Computed values

At the a photodiode's simulation (drift-diffusion, with HSE06's gap and AMSET on r2SCAN's bands) level, Cd2Sn3O8 (C2/m) (wavelength: 332, thickness: 2000, diameter: 80, bias: 5, gap: HSE06, bands: semilocal) shows a photodiode f_3dB of 6.72 GHz, a quantum efficiency η at λ = 332 nm of 100 %, a bandwidth-efficiency product (BEP) of 6.72 GHz and a saturation photocurrent per unit area of 548.0 A/cm².

At the a photodiode's simulation (drift-diffusion, with HSE06's gap and carriers and r2SCAN's spectrum) level, magnesium silicide (Fm-3m) (remark: for evenly absorbed light, since the calculation absorbs none) shows a photodiode f_3dB of 38.16 GHz and a saturation photocurrent per unit area of 14612.6 A/cm².

At the a photodiode's simulation (drift-diffusion, with HSE06's gap and AMSET on r2SCAN's bands) level, RbScMo2O8 (P-3m1) shows a photodiode f_3dB of 0.90 GHz, a bandwidth-efficiency product (BEP) of 0.90 GHz, a saturation photocurrent per unit area of 60.3 A/cm² and a quantum efficiency η at λ = 193 nm of 100 %.